- GePtRh3Zn3 [R3m]: r²SCAN volume of the conventional unit cell (hexagonal axes) 325.0 Å³, number of atoms in the cell 24
- O8PbSi3 [Immm]: PBE0 volume of the unit cell (Z = 2) 220.8 Å³
- tetragonal NbO4Y [I41/a]: GGA-PBEsol unit cell volume (24 atoms) 291.1 Å³
- GaMn3Pd12 [P4/mmm]: r²SCAN cell volume V (Z = 1) 236.6 Å³